According to r2SCAN+rVV10, Ba3MnS9U2 [P-3m1, trigonal] has a magnetic moment per formula unit of 0.00 μB.
According to r2SCAN, Na5Sc3Se4 [P-3m1, trigonal] has a total spin moment of 0.00 μB per formula unit.
According to r2SCAN+U, O10UV3 [P-1, triclinic] has a total spin moment per formula unit of 0.00 μB.
According to revPBE+D3, CeWO4Cl [Pc] (remark: D3 may have made this false) has a total spin moment of 1.00 μB per formula unit.
According to r2SCANh, ilmenite-type O3SnTi [R-3, rhombohedral] has a total spin moment of 0.00 μB per formula unit.
According to r2SCAN, Ca2FeO6Pb [I4/m, tetragonal] (remark: not the ground state) has a magnetic moment of 3.94 μB per formula unit.
At the PBEsol level, Co3Pd [Imm2] (remark: another spin order may be lower) shows a magnetic moment of 5.62 μB per formula unit.
At the PBE level, Gd2PSe [R-3m, rhombohedral] shows a total magnetic moment of 0.00 μB per formula unit.
At the r2SCAN level, LaO9W3 [P4/mmm, tetragonal] shows a net moment of 0.00 μB/formula unit.
According to HSE06, MoO3 [P6_3, hexagonal] has a total magnetic moment per formula unit of 0.00 μB.
At the r2SCAN level, SrCrOsO6 [P312] shows a net moment of 0.00 μB/formula unit.
According to r2SCAN, Br3Cl3OsRb2 [Fmm2, orthorhombic] (remark: another spin order may be lower) has a total magnetic moment per formula unit of 2.00 μB.
According to r2SCAN, Ag2ZrSe3 [C2/m] has a net moment of 0.00 μB/formula unit.
At the r2SCAN level, S3SeSi2 [C2/c, monoclinic] shows a net moment of 0.00 μB/formula unit.
At the r2SCAN level, Na4Al4Ge12Si7 [P-43n] shows a net moment per formula unit of 0.00 μB.
According to r2SCAN, Ge2In3 [R-3m, rhombohedral] has a magnetic moment of 0.00 μB/formula unit.
According to r2SCAN, Ga4OSe5 [P1, triclinic] has a total magnetic moment of 0.00 μB/formula unit.
According to r2SCAN, Ca5O12V3 [Pnma, orthorhombic] (remark: the magnetic order is undecided) has a net moment per formula unit of 1.0 μB.
At the r2SCAN level, BaTi2O5 [C2] shows a magnetic moment of 0.00 μB per formula unit.
According to PBEsol, LaNdBiO2 [P4/mmm] (remark: another spin order may be lower) has a magnetic moment of 3.08 μB per formula unit.
According to r2SCAN, CuMnNi [Imm2, orthorhombic] has a magnetic moment per formula unit of 0.00 μB.
At the r2SCAN level, NaO2Tl [R-3m, rhombohedral] shows a total magnetic moment of 0.00 μB per formula unit.
According to r2SCAN+U, Ruddlesden-Popper Ca2MnO4 [I4_1/acd, tetragonal] has a magnetic moment per formula unit of 0.00 μB.
At the r2SCAN level, BaHoMn2O6 [P4/mmm, tetragonal] (remark: 4f moments left out) shows a total spin moment per formula unit of 7.0 μB.